Simulation summary

Q: What does HSE06 + SOC give for n-type carriers in BaCaPb (Pnma, No. 62)?
A: The thermopower S with 1e+18 carriers/cm³ at 300 K is -372 μV K⁻¹, the thermopower S with 1e+19 carriers/cm³ at 300 K is -182 μV K⁻¹, the thermopower S with 1e+20 carriers/cm³ at 300 K is -53 μV K⁻¹ and the thermopower S with 1e+21 carriers/cm³ at 300 K is -49 μV K⁻¹.

Q: What does HSE give for Y substituting for Sc in ScInTe3 (Cc) (1 in 6)?
A: The computed largest energy gap near the Fermi level is 1.190 eV and the computed HOMO-LUMO energy gap ΔE_HL is 1.190 eV.

Q: What does r²SCAN give for RbFeNpN3 (P-1, No. 2)?
A: The energy above hull (E_hull) is 12 meV atom⁻¹, the E_coh is 4.75 eV per atom, the density is 6.30 g/cm^3 and the E_form (SOC) is -0.747 eV per atom.

Task: estimate the r²SCAN result for C4H8ClLiO2 (P212121) (remark: signs depend on the cell's orientation).
Answer: second-harmonic generation coefficient d14 0.03 pm/V

Q: What does r2SCAN+rVV10 give for CsLaHgTe3 (Cmcm, No. 63)?
A: The average electron effective mass is 0.30 mₑ.

Q: What does r²SCAN give for Sr3Ru2Ge7 (Cmmm)?
A: The unscreened plasma frequency is 3.54 eV, the rms band velocity at the Fermi level is 4.66 ×10⁵ m/s, the ρ·λ is 19.5 ×10⁻¹⁶ Ω m², the minimum plasma frequency is 2.14 eV, the maximum Drude plasma frequency is 4.24 eV and the resistivity × MFP along the best axis is 13.5 ×10⁻¹⁶ Ω m².

Q: What does r²SCAN give for UNiC2 (P4/nmm, No. 129)?
A: The main component V_zz of the EFG tensor at Ni is -2.77 ×10²¹ V/m², the Ni quadrupolar asymmetry parameter η_Q is 0.00, the modulus of the nickel nuclear quadrupole coupling e²Qq/h is 10.9 MHz and the highest ν_NQR(Ni) is 5.43 MHz.

Q: What does r²SCAN give for CaYAl3O7 (Cmm2, No. 35)?
A: The energy above hull (E_hull) is 34 meV atom⁻¹, the E_coh is 6.50 eV per atom and the density is 3.59 g/cm^3.

Q: What does r2SCAN+rVV10 with HSE06 band edges give for the V_Sr defect in Sr2YAlTe5 (Cmc21, No. 36) (site 4a at 0 0.12 0, in the growth that favours it most) (remark: further charges may be stable)?
A: The E_f(q = +2, E_F = E_VBM) is 1.57 eV, the E_f(q = 0, E_F = E_VBM) is 1.92 eV, the E_f(q = -1, E_F = E_VBM) is 2.16 eV and the E_f(q = -2, E_F = E_VBM) is 2.79 eV.

Task: estimate the r²SCAN result for UNiRuPt (Pmmm, No. 47).
Answer: number of electrons in occupied 6d states per U atom 3.2, occupied U 6d band center relative to the Fermi level -3.78 eV, number of electrons in occupied 5f states per U atom 2.8, occupied U 5f band center relative to the Fermi level -1.84 eV, number of electrons in occupied 3d states per Ni atom 8.8 and occupied Ni 3d band center relative to the Fermi level -1.88 eV

Task: estimate the r²SCAN result for Chevrel-phase SmMo6S8.
Answer: average interband contribution to Im(ε) in the 800–2500 nm range 3.1

Q: What does r²SCAN give for K2YSbTe4 (P2/m, No. 10)?
A: The static dielectric constant κ is 31.

Q: What does r²SCAN give for DyNiIn2 (Cmcm)?
A: The imaginary part of the dielectric constant due to interband transitions at 3 eV is 15 and the imaginary part of the dielectric constant due to interband transitions at 5 eV is 8.6.

Q: What does r2SCAN+rVV10 give for Y3Au3Bi4 (I-43d, No. 220)?
A: The first-order pressure coefficient of the electronic gap is 27.7 meV/GPa, the computed volume deformation potential of the band gap a_V is -2.24 eV, the computed hydrostatic deformation potential of the lowest direct gap (dE/d ln V) is -1.77 eV and the bulk modulus (K) is 80.8 GPa.

Task: estimate the HSE result for NaNiPu2S4 (Cmcm, No. 63).
Answer: computed bandgap E_g for a single spin orientation 2.37 eV

Q: What does r²SCAN give for Na2Ti2Si2O9 (Pbcn)?
A: The number of electrons in occupied 3d states per Ti atom is 1.9, the centre of gravity of the occupied Ti 3d states with respect to the top of the valence band is -2.61 eV, the number of electrons in occupied 3p states per Si atom is 0.9, the centre of gravity of the occupied Si 3p states with respect to the top of the valence band is -4.37 eV, the number of electrons in occupied 2p states per O atom is 5.1 and the centre of gravity of the occupied O 2p states with respect to the top of the valence band is -2.20 eV.

Q: What does r²SCAN give for Zr4AgGa (I422)?
A: The atomic volume is 21 Å^3/atom.

Task: estimate the r²SCAN result for Ca6Ni2Au (Immm, No. 71).
Answer: L* value 80, CIELAB a* 2, b* 1 and colour coordinate C* (CIELAB) 3

Q: What does r2SCAN+U give for Sr7LaFe8O24 (Pm-3m, No. 221)?
A: The net magnetization is 0.84 T and the P(E_F) is 100 %.

Q: What does r²SCAN give for Zr3AuO (Cmcm, No. 63)?
A: The mean Bader atomic volume of zirconium is 16.1 Å³, the mean Bader atomic volume of gold is 28.4 Å³ and the mean Bader atomic volume of oxygen is 10.7 Å³.

Task: estimate the r²SCAN result for indium monosulfide (Pnnm, No. 58).
Answer: bulk modulus 27 GPa

Q: What does r2SCAN + SOC give for holes in ThRh2 (P63/mmc, No. 194) (remark: The undoped crystal's own electrons and holes change the coefficient by 10 μV/K or more up to 10²¹ per cm³ at 300 K, up to 10²¹ at 600 K and up to 10²¹ at 900 K, and the second set's often at heavier doping and lower temperature too. Those values, of which some even have their sign reversed, hang on the overlap, and on giving electrons and holes the same relaxation time. HSE06 gives these bands no gap)?
A: The thermopower S with 1e+18 carriers/cm³ at 600 K is -5 μV K⁻¹, the thermopower S with 1e+19 carriers/cm³ at 600 K is -5 μV K⁻¹, the thermopower S with 1e+20 carriers/cm³ at 600 K is -3 μV K⁻¹ and the thermopower S with 1e+21 carriers/cm³ at 600 K is 12 μV K⁻¹.

Task: estimate the HSE result for FeI3Cl4 (Imm2, No. 44).
Answer: computed smallest direct band-gap energy E_g,dir 2.02 eV and computed band-gap energy (incl. SOC) 1.90 eV

Q: What does r²SCAN give for Zr8Ga4CN3 (P-3m1) (remark: metallic, and in good metals electrons carry most of the heat)?
A: The ratio of bulk to shear moduli (K/G) is 1.54, the longitudinal speed of sound is 6.44 km/s, the v_t is 3.79 km/s, the Debye sound velocity v_D is 4.21 km/s, the characteristic Debye temperature Θ is 494 K and the minimum lattice thermal conductivity κ_min is 1.2 W/(m K).

Q: What does r2SCAN + SOC give for n-type carriers in KSnAs (P63mc, No. 186) (remark: The undoped crystal's own electrons and holes change the coefficient by 10 μV/K or more up to 10¹⁸ per cm³ at 900 K, and the second set's often at heavier doping and lower temperature too. Those values hang on the gap, and on giving electrons and holes the same relaxation time. r2SCAN usually makes a gap too narrow. HSE06 gives these bands a gap of 0.87 eV)?
A: The maximum power factor per unit relaxation time (PF/τ) at 300 K is 17 ×10¹⁰ W/(m K² s), the maximum power factor per unit relaxation time (PF/τ) at 600 K is 51 ×10¹⁰ W/(m K² s) and the maximum power factor per unit relaxation time (PF/τ) at 900 K is 89 ×10¹⁰ W/(m K² s).

Q: What does r²SCAN give for Ti4Nb2Mo (P-1)?
A: The elastic tensor component C45 is 2.5 GPa, the elastic tensor component C46 is -6.4 GPa and the elastic tensor component C56 is -9.9 GPa.

Task: estimate the HSE result for the Sc_Hf–Mg_Hf complex in o-hafnium dioxide (Pca21, No. 29) (remark: the host may rearrange around Mg_Hf–Sc_Hf(+1); the host may rearrange around Mg_Hf(+1); the host may rearrange around Sc_Hf(+1)).
Answer: E_bind for Fermi level at the host's own trapped hole's level (positive if bound) 0.50 eV

Task: estimate the HSE result for Sc4As3S (Cmmm) (+1% biaxial strain in the (001) plane).
Answer: density of states within about 0.2 eV of the Fermi energy 0.209 states/eV per atom, E(ε) − E(0) 2.441 meV atom⁻¹ and ⟨σ_∥⟩ (tension positive) 1.946 GPa

Task: estimate the r²SCAN result for CaAg3Zn8 (P3m1, No. 156).
Answer: atomic volume 16 Å^3/atom

Task: estimate the r²SCAN result for CdZn5Se2Te4 (P3m1, No. 156).
Answer: atomic volume 28 Å^3/atom

Q: What does HSE06 + SOC give for holes in Ba3Sr3Sb2N2 (P63/mmc)?
A: The thermopower S with 1e+18 carriers/cm³ at 900 K is 552 μV K⁻¹, the thermopower S with 1e+19 carriers/cm³ at 900 K is 358 μV K⁻¹ and the thermopower S with 1e+20 carriers/cm³ at 900 K is 185 μV K⁻¹.

Q: What does r²SCAN give for the (110) surface of SrAg2V4O12 (P4/nbm) (ending in half a plane of SrAg over 2 O, from the bulk band edges)?
A: The conduction band minimum below the vacuum level is 3.1 eV.